First-principles data

C6H3I3 (space group C2/c); HSE06+D3; calculated direct gap Eg,dir 3.688 eV; harmonic average of the effective mass of holes over crystal directions 1.691 mₑ
InSiS3 (space group C2/m), electrons; r2SCAN+SOC; largest ratio of power factor to scattering time at 300 K with a thermopower of at least 100 μV/K in magnitude 8.8 ×10¹⁰ W/(m K² s)
ordered Sr0.2Ca0.8S (space group C2/m), (1 0 0) face, thickness t = 17.5 Å; HSE06 hybrid DFT; calculated E_gap 2.21 eV
La2NBr (space group P63/mmc); r2SCAN meta-GGA; heat of formation -1.69 eV per atom
Ba3NiO4 (space group R-3), neutral O vacancy, site 18f at 0.0 0.77 0.25, O-rich; r2SCAN+U; energy of formation 4.02 eV
Pd12AgBi3 (space group P4/mmm); r2SCAN meta-GGA; L* 86; a* (CIELAB colour) -1; yellowness (b*) 2; C* value in CIELAB color space 2
Sr3BN3 (space group P63/m); HSE06 hybrid DFT; volume 17.2 A^3/atom
Sr6AgZn5 (space group Cmmm); r2SCAN meta-GGA; unscreened intraband plasma energy 4.18 eV; smallest eigenvalue of the unscreened plasma frequency tensor 3.96 eV; lowest plasmon excitation energy 7.11 eV; quasi-static Q_LSPR (−ε1/ε2) at 633 nm 0.54; αs (opaque sample) 32 %; daylight transmittance of a 10 nm film 44 %
V2CoPd (space group P4/mmm); r2SCAN meta-GGA; L* 82; a* (CIELAB colour) -1; yellowness (b*) 1; C* value in CIELAB color space 1
Pb2SmAl3O8 (space group Pn-3m), O vacancy, site 8e at 0.14 0.14 0.14; HSE06 hybrid DFT (remark: The perfect crystal gains by a distortion that a defect or a carrier set off in another calculation, so it is probably unstable at 0 K, and these numbers are for the undistorted form; 4f levels left out); (2+/+) double donor level above the valence band 1.95 eV; (2+/+) double donor level below the conduction band 2.12 eV; (+/0) donor level above the valence band 2.38 eV; (+/0) donor level below the conduction band 1.69 eV; (0/−) acceptor level above the valence band 3.91 eV; (0/−) acceptor level below the conduction band 0.16 eV
orthorhombic tritantalum pentanitride, hafnium dopant on a tantalum site (Hf_Ta), 4c position, (x, y, z) = (0, 0.2, 0.25); HSE06 hybrid DFT; (3+/−) transition level above the valence band 0.77 eV; (3+/−) transition level below the conduction band 1.47 eV
Ba2PN3 (space group P-1); r2SCAN meta-GGA; N rms displacement from equilibrium along a, ⟨u_a²⟩^(1/2), at 298 K 0.114 Å; N rms displacement from equilibrium along b, ⟨u_b²⟩^(1/2), at 298 K 0.109 Å; √⟨u_c²⟩ of N at 298 K 0.091 Å
silver metasilicate (Ag2SiO3) (space group P212121), 300 K; r2SCAN meta-GGA; cubic anharmonic force as a percentage of the harmonic force at classical thermal displacements 16; 4ph percentage of the scattering rate of heat-carrying modes 13; coherence contribution to lattice thermal conductivity in percent 30
Re3Co (space group P63/mmc), on the lattice of Mn3Co; r2SCAN meta-GGA; electronic DOS in a window of about ±0.2 eV centered on the Fermi energy 0.645 states/eV per atom
LaPd2Sn (space group Pnma); r2SCAN meta-GGA; L* 77; a* (CIELAB colour) 2; yellowness (b*) 6; C* value in CIELAB color space 6
CaAgRhF6 (space group P42nm); r2SCAN meta-GGA; Vzz(Rh) 2.57 ×10²¹ V/m²; quadrupole asymmetry parameter for rhodium 0.09
RhVSe4 (space group P-1); r2SCAN+rVV10; site-projected magnetic moment of Rh -0.04 μB; site-projected magnetic moment of V 1.12 μB
BaAg2SnSe4 (space group I222), Sn vacancy, in the growth that favours it most; r2SCAN+rVV10 with HSE06 band edges; defect formation energy at mid-gap 0.52 eV
Rb2Cu(SO4)2·6H2O (space group P21/c); r2SCAN+U; Vzz(Rb) 1.11 ×10²¹ V/m²; quadrupole asymmetry parameter for rubidium 0.63; size of the Rb NMR quadrupolar coupling CQ 3.57 MHz; highest nuclear quadrupole resonance frequency of rubidium 1.90 MHz; Vzz(Cu) -21.9 ×10²¹ V/m²; quadrupole asymmetry parameter for copper 0.63
La2Ni4ZnGe3 (space group P-4m2); r2SCAN meta-GGA; size of the Zn NMR quadrupolar coupling CQ 9.34 MHz; highest nuclear quadrupole resonance frequency of zinc 2.80 MHz
ordered Pd2Sn0.5Ge0.5 (space group Pnma); r2SCAN meta-GGA; Pd 4d PDOS at EF (states/eV/Pd atom) 0.11; Sn 5s PDOS at EF (states/eV/Sn atom) 0.055; Sn 5p PDOS at EF (states/eV/Sn atom) 0.26; Ge 4s PDOS at EF (states/eV/Ge atom) 0.044; Ge 4p PDOS at EF (states/eV/Ge atom) 0.24
TiNF (space group P4/nmm); r2SCAN shifted to the HSE06 gap; calculated absorption edge offset above Eg 0.72 eV; direct optical absorption onset E_onset at 10 μm⁻¹ 2.31 eV; α_dir(589 nm) 0.00 per μm; maximum theoretical PV efficiency for a 0.5-micrometer-thick absorber (direct absorption only) 10.8 %
CaLaMnNbO6 (space group Pc); r2SCAN+U; Vzz(Nb) 9.93 ×10²¹ V/m²; quadrupole asymmetry parameter for niobium 0.20; size of the Nb NMR quadrupolar coupling CQ 76.8 MHz; highest nuclear quadrupole resonance frequency of niobium 12.8 MHz
BeZn3S4 (space group P-43m); r2SCAN meta-GGA; harmonic average of the effective mass of holes over crystal directions 0.478 mₑ
YMgZn2Ga2 (space group P-3m1); r2SCAN meta-GGA; unscreened intraband plasma energy 5.32 eV; smallest eigenvalue of the unscreened plasma frequency tensor 4.95 eV; lowest plasmon excitation energy 13.68 eV; αs (opaque sample) 41 %; daylight transmittance of a 10 nm film 17 %; width of the photon-energy range with hyperbolic dispersion 0.00 eV
Cu2CdGeTe2Se2 (space group C2), (1 1 -1) face, CuSe termination above CuTe, from the bulk band edges; HSE06 hybrid DFT; surface EA 5.06 eV
AcOBr (space group P4/nmm); r2SCAN meta-GGA; max. polar LO freq. 500 1/cm
SrLa2Te3 (space group Immm); r2SCAN+rVV10; elastic modulus c44 14.1 GPa; elastic modulus c55 61.7 GPa; elastic modulus c66 14.4 GPa
Ca2RhPt3Sn4 (space group P-4m2); r2SCAN+D3(BJ)+SOC; electronic DOS in a window of about ±0.4 eV centered on the Fermi energy 0.437 states/eV per atom
Sc6GaSn2 (space group P-62m); r2SCAN meta-GGA; Sn 5s orbital occupancy per atom 1.4; mean energy of the filled tin 5s states measured from the Fermi level -7.65 eV; Sn 5p orbital occupancy per atom 3.5; mean energy of the filled tin 5p states measured from the Fermi level -2.27 eV
Ti2MnZnGa4 (space group P4/mmm); DFT (PBEsol); modulus of rigidity (G) 80 GPa; elastic modulus (E) 196 GPa
InPO4·H2O (space group P-1); HSE06 hybrid DFT; calculated Eg^dir 5.68 eV; calculated Eg^SOC 5.53 eV